Computed values

C₁₀H₁₆Li₄N₂O₁₀ (space group P-1), n-type carriers / HSE06 + spin-orbit coupling (remark: The electrons are so heavy that they may hop rather than move in bands, which the calculation assumes) / maximum power factor per unit relaxation time (PF/τ) at 300 K: 7.1 ×10¹⁰ W/(m K² s) / maximum power factor per unit relaxation time (PF/τ) at 600 K: 5.8 ×10¹⁰ W/(m K² s) / maximum power factor per unit relaxation time (PF/τ) at 900 K: 5.1 ×10¹⁰ W/(m K² s)